Computed values

Co$_4$Ni$_7$Rh [P-1] was studied in r²SCAN, where its total spin moment per formula unit equals 13.47 μB.

Within r²SCAN+U, SrLaTaVO6 [Pc] is found to have a total spin moment per formula unit of 0.00 μB.

Within r²SCAN+rVV10, InSb$_2$Se$_3$ [C2/m] is found to have a total spin moment per formula unit of 0.00 μB.

Within GGA-PBEsol, cubic Heusler GeMn$_3$ [Fm-3m] (remark: doubtful; another spin order may be lower) is found to have a total spin moment per formula unit of 1.0 μB.

CrFe2Pt [I-4m2] was studied in r²SCAN (remark: doubtful), where its total spin moment per formula unit equals 2.74 μB.

Hf$_3$NiTc$_2$ [P4/mmm] was studied in r²SCAN, where its total spin moment per formula unit equals 0.00 μB.

Cu2InAlS4 [I-4] was studied in r²SCAN, where its total spin moment per formula unit equals 0.00 μB.

CoNi$_2$Pt$_3$ [C2/m] was studied in HSE06 (remark: another spin order may be lower), where its total spin moment per formula unit equals 5.40 μB.

Within HSE06, IKO$_3$ [R3c] is found to have a total spin moment per formula unit of 0.00 μB.

Within r²SCANh, Hf$_7$O$_{20}$Sn$_3$ [P2/c] is found to have a total spin moment per formula unit of 0.00 μB.

Within HSE06, RuF2I2 [Cmmm] is found to have a total spin moment per formula unit of 0.00 μB.

Within optB88-vdW, AuHgNi$_{10}$ [C2/m] (remark: another spin order may be lower) is found to have a total spin moment per formula unit of 4.75 μB.

MgNi$_2$O$_5$ [Cmcm] was studied in r²SCAN (remark: the magnetic order is undecided), where its total spin moment per formula unit equals 0.00 μB.

Within r²SCAN+rVV10, Cl$_{10}$K$_3$Rb$_7$ [Cm] is found to have a total spin moment per formula unit of 0.00 μB.

NiPt [R-3m] was studied in GGA-PBE, where its total spin moment per formula unit equals 1.03 μB.

Within r²SCAN, Ca3Ni8Sn [R3m] is found to have a total spin moment per formula unit of 1.20 μB.

Within HSE06, HfO$_6$TiTl$_4$ [Amm2] is found to have a total spin moment per formula unit of 0.00 μB.

Within r²SCAN, CuKSe$_2$TeZr [C2/m] is found to have a total spin moment per formula unit of 0.00 μB.

BMn [Cmcm] was studied in r²SCAN, where its total spin moment per formula unit equals 2.08 μB.

Within r²SCAN+rVV10, Rb4AuCl3 [P4/mmm] is found to have a total spin moment per formula unit of 0.00 μB.

Within r²SCAN, Li$_2$O$_9$Si$_4$ [R3] is found to have a total spin moment per formula unit of 0.00 μB.

Within GGA-PBE, CsCl-type LuPd is found to have a total spin moment per formula unit of 0.00 μB.

CdF$_9$Ni$_2$Rb$_3$ [P4/mmm] was studied in r²SCAN, where its total spin moment per formula unit equals 0.00 μB.

Within r²SCANh, AlH$_4$Na [P2$_1$/c] is found to have a total spin moment per formula unit of 0.00 μB.

Within r²SCAN+U, In$_2$O$_7$V$_2$ [I4$_1$md] is found to have a total spin moment per formula unit of 2.00 μB.

Ge$_2$MoO$_6$ [C2/c] was studied in LDA (remark: doubtful: the run may have ended in a false, metastable or unconverged electronic or spin state), where its total spin moment per formula unit equals 0.00 μB.

Within r²SCAN, USb2 [P4/nmm] (remark: not the ground state) is found to have a total spin moment per formula unit of 2.04 μB.

Within r²SCAN, BaN$_2$Ti [Pbca] is found to have a total spin moment per formula unit of 0.00 μB.

Within r²SCAN+U+rVV10, LiVF6 [P-31c] is found to have a total spin moment per formula unit of 0.00 μB.

Y5Hg4Tl [P4/mmm] was studied in r²SCAN, where its total spin moment per formula unit equals 0.00 μB.

CuNpTe$_2$ [P2$_1$/c] was studied in LDA+SOC, where its total spin moment per formula unit equals 3.58 μB.

YTi2Ir2 [I4/mmm] was studied in r²SCAN, where its total spin moment per formula unit equals 0.00 μB.